| formula | symmetry | functional | result |
|---|---|---|---|
| nickel monoboride (NiB) | Cmcm, no. 63 | DFT (LDA) | unit cell volume (8 atoms) 61.06 Å³; volume per atom 7.633 Å³ |
| Sc4GeS2 | Cmcm | DFT (r2SCAN) | unit cell volume 543.8 Å³; number of atoms in the cell 28 |
| hafnium mercury lead nitride Hf2HgPbN | P3m1, no. 156 | DFT (r2SCAN) | conventional cell volume 96.30 Å³; number of atoms in the cell 5 |
| 2H delafossite copper aluminum dioxide | - | DFT (r2SCAN) | unit-cell volume 79.20 Å³; number of formula units Z 2 |
| MgZn2HgSe4 | Aem2 | DFT (r2SCAN) | conventional cell volume 804.4 Å³; number of formula units Z 4 |
| cubic germanium(II) telluride | - | RPBE | volume of the conventional unit cell (Z = 4) 221.7 Å³ |
| In7Te10 | R32 | SevenNet-l3i5 (machine-learned potential) | unit cell volume (hexagonal axes, Z = 6) 4052 Å³ |
| lithium yttrium zinc arsenide LiYZnAs2 | P3m1, no. 156 | DFT (r2SCAN) | volume of the unit cell 101.0 Å³; number of formula units Z 1 |
| NbIrPd intermetallic | Cmcm, no. 63 | DFT (r2SCAN) | conventional cell volume (12 atoms) 187.2 Å³ |
| CaMg3Zn2P4 | P-3m1 | DFT (r2SCAN) | volume of the unit cell 193.4 Å³; number of atoms in the cell 10; volume per atom 19.34 Å³ |
| potassium copper rhodium fluoride KCuRhF6 | Imma, no. 74 | r2SCAN+U | unit cell volume 547.2 Å³; number of formula units Z 4; volume per atom 15.20 Å³ |
| cubic sodium tetraselenophosphate | I-43m, no. 217 | PET-OMAD-S+D3(BJ) (machine-learned potential) | conventional cell volume (Z = 2) 349.0 Å³; volume per atom 21.81 Å³ |
| VOBr | Pmmn | r2SCAN+rVV10 | volume of the conventional unit cell (Z = 2) 107.3 Å³; volume per atom 17.89 Å³ |
| Cd3Se2Te | P-3m1, no. 164 | DFT (r2SCAN) | unit cell volume (Z = 1) 148.2 Å³ |
| ZrRhAg2 intermetallic | I4/mmm, no. 139 | DFT (PBEsol) | unit cell volume 132.2 Å³; number of atoms in the cell 8 |
| manganese vanadium iodide Mn2VI6 | Pnnm, no. 58 | r2SCAN+U+rVV10 | unit-cell volume (Z = 2) 592.4 Å³ |
| LaPd3Te4 | Pm-3n | DFT (r2SCAN) | unit cell volume 432.8 Å³; number of formula units Z 2; volume per atom 27.05 Å³ |
| AgCd | Pm-3m | DFT (LDA) | volume of the unit cell (2 atoms) 34.96 Å³ |
| Cs5Pt4Tl intermetallic | I-4, no. 82 | DFT (PBE) | unit cell volume 822.6 Å³; number of atoms in the cell 20 |
| Sr3RhO5 | Pmc21 | DFT (r2SCAN) | conventional cell volume 290.3 Å³; number of formula units Z 2 |
| Al3GaPAsSb2 | Amm2 | r2SCAN-L | unit cell volume 403.3 Å³; number of formula units Z 2; volume per atom 25.21 Å³ |
| Sc2Rh3Au3 intermetallic | P4mm, no. 99 | DFT (r2SCAN) | conventional cell volume (8 atoms) 129.6 Å³ |
| sodium magnesium trifluoride (NaMgF3) | Pm-3m, no. 221 | hybrid DFT (HSE06) | volume of the unit cell (Z = 1) 59.65 Å³ |
| sodium lithium iridium bromide Na2LiIrBr6 | R3, no. 146 | r2SCAN+rVV10 | cell volume (hexagonal axes, 30 atoms) 800.4 Å³; volume per atom 26.68 Å³ |
| strontium pernitride (SrN2) | I4/mmm, no. 139 | PET-OMAD-S (machine-learned potential) | volume of the conventional unit cell (Z = 2) 88.33 Å³; volume per atom 14.72 Å³ |
| In3GaP3Sb | Cm | DFT (PBEsol) | cell volume V 416.4 Å³; number of formula units Z 2 |
| LaRu4Sb12 | Im-3 | HSEsol | conventional cell volume 779.3 Å³; number of formula units Z 2 |
| Ag3NbTe3S | R3m, no. 160 | DFT (PBEsol) | unit cell volume (hexagonal axes, Z = 3) 708.9 Å³ |
| Tm(SeO3)Cl | Pnma, no. 62 | r2SCAN+rVV10 | unit-cell volume (24 atoms) 418.3 Å³ |
| MnIr8 intermetallic | I4/mmm, no. 139 | DFT (r2SCAN) | conventional cell volume 253.4 Å³; number of formula units Z 2 |
| Au2In3Sn | R3m | PET-OMAD-S (machine-learned potential) | unit cell volume (hexagonal axes, 18 atoms) 425.4 Å³; volume per atom 23.63 Å³ |
| BaRhO6I | P312, no. 149 | MACE-MPA-0+D3(BJ) (machine-learned potential) | cell volume V (9 atoms) 140.4 Å³ |